potassium metatitanate (Cmcm) / HSE / ε∞ 2.99 / refraction index 1.73 / linear birefringence 0.159 / normal-incidence reflectance below the band gap 0.071 / electronic part of the polarisability (αel) 9.03 Å³ per formula unit
La5NiGa2 (Pbam) / r²SCAN / L* value 81 / a* -2 / CIE 1976 b* coordinate 3 / chroma C* 3
WCrP (Pnma) / r²SCAN / ρ × λ (worst axis) 57.6 ×10⁻¹⁶ Ω m²
Ti3Ta2AlC2 (P3m1), on the lattice of Zr3Ta2AlC2 / GGA-PBEsol / computed bandgap energy 0.0 eV
Ti3Co3GaGe2 (P-62m) / r²SCAN / bulk elastic modulus 158 GPa
LiAgCdSiSe3Te (P1) / GGA-PBEsol (remark: doubtful) / direction-averaged optical dielectric constant 7.583 / static refractive index n(0) averaged over directions 2.754
Nb3PdS6 (11-20) (R-3), 11.6 Å film / HSE / work function φ 5.4 eV
ScRhAs (Pnma) / r²SCAN / D(EF) 0.73 per eV per atom
Sc2FeCo3 (P6_3/mmc) / r²SCAN / d ln M/d ln V 0.95
Tb4GaSbS9 (Aea2) / rVV10 / E_f -1.6 eV per atom
Ca3Al2P4 (C2/c) / HSE06+SOC / intrinsic thermopower along the most conductive direction at 900 K 466 uV/K
Ca6Cu2N (P21/c) / r²SCAN / magnitude of e²qQ/h at the N site 0.246 MHz / frequency of the uppermost N NQR line 0.234 MHz
PdAuCuSn2, (11-20)-cut slab, about 9 Å thick (on the ordered crystal's own axes), with In for the outermost Sn / BEEF-vdW / work function φ 4.6 eV
chalcopyrite zinc silicon arsenide (I-42d), positive charge carriers (holes) / HSE06+SOC / Seebeck coefficient at 300 K and a carrier concentration of 1e+18 cm⁻³ 391 uV/K / Seebeck coefficient at 300 K and a carrier concentration of 1e+19 cm⁻³ 222 uV/K / Seebeck coefficient at 300 K and a carrier concentration of 1e+20 cm⁻³ 108 uV/K / Seebeck coefficient at 300 K and a carrier concentration of 1e+21 cm⁻³ 41 uV/K
Ba13Nb14O42 (P-1) / HSE / calculated density 6.62 g cm⁻³ / energy above the convex hull of competing phases 17 meV per atom
Mg4TaPd15 (P4/mmm) / r²SCAN / total DOS at the Fermi energy calculated with SOC 0.73 per eV per atom